First-principles data

* Suzuki-type Li6MgBr8 (Fm-3m): r2SCAN cell volume V (60 atoms) 1324 Å³
* ReMn6Ir6 (I4mm): r2SCAN cell volume V (26 atoms) 360.1 Å³
* Cd2Al2Se5 (#4): r2SCAN+rVV10 cell volume V 463.7 Å³, number of atoms in the cell 18
* Sr2MgTe3 (#164): LDA cell volume V (Z = 1) 188.2 Å³